Computed values

## HgZnGe2Bi4 [I-4]
r²SCAN+SOC results
D(E) averaged from about 0.2 eV below to about 0.2 eV above E_F: 0.137 states/eV per atom

## PdCuAsO [P4/nmm]
SCAN results
D(E) averaged from about 0.2 eV below to about 0.2 eV above E_F: 0.533 states/eV per atom

## La6CN2 [P-1, #2]
DFT-LDA results
D(E) averaged from about 0.2 eV below to about 0.2 eV above E_F: 0.782 states/eV per atom

## V9Mo(110) surface [C2/m, #12], film 8.0 angstroms in thickness
GGA-PBEsol results
D(E) averaged from about 0.2 eV below to about 0.2 eV above E_F: 1.440 states/eV per atom

## BaAgZn2 [R3m, #160]
r²SCAN+SOC results
D(E) averaged from about 0.2 eV below to about 0.2 eV above E_F: 0.547 states/eV per atom
average v_F: 5.729 10⁵ m/s

## LaRu2SiAs [I4mm, #107], +1% biaxial strain parallel to (001)
optB88-vdW results
D(E) averaged from about 0.2 eV below to about 0.2 eV above E_F: 0.426 states/eV per atom
strain energy per atom: 3.131 meV/atom
mean biaxial stress (tension positive): 2.739 GPa

## Ba6NiCu(11-20) surface [P-31c, #163], film 7.6 angstroms in thickness
GGA-PBEsol results
D(E) averaged from about 0.2 eV below to about 0.2 eV above E_F: 1.051 states/eV per atom

## La3Tl4Sn2 [C2/m, #12]
WC results
D(E) averaged from about 0.2 eV below to about 0.2 eV above E_F: 0.334 states/eV per atom

## AuPt2CoGe2 [P-6m2, #187]
r²SCAN results
D(E) averaged from about 0.2 eV below to about 0.2 eV above E_F: 0.623 states/eV per atom
c11: 167.5 GPa
c12: 241.3 GPa
c13: 148.5 GPa
c33: 213.8 GPa
c44: 6.49 GPa

## Co7RhNi2 [P3m1, #156]
MVS results
D(E) averaged from about 0.2 eV below to about 0.2 eV above E_F: 0.834 states/eV per atom
spin polarisation in the vicinity of the Fermi level: -67.31 %
maximum local spin moment: 1.963 μ_B

## Co2LiSn [Fm-3m], on the lattice of Co2FeSn
DFT-LDA results
D(E) averaged from about 0.2 eV below to about 0.2 eV above E_F: 0.798 states/eV per atom
average v_F: 3.008 10⁵ m/s
maximum local spin moment: 0.000 μ_B

## TaRuCo2 [I4/mmm, #139], (001) plane strained biaxially by +1.6%, remaining dimensions unchanged
GGA-PBEsol results
D(E) averaged from about 0.2 eV below to about 0.2 eV above E_F: 0.923 states/eV per atom
average v_F: 2.728 10⁵ m/s
strain energy per atom: 12.66 meV/atom
mean biaxial stress (tension positive): 9.682 GPa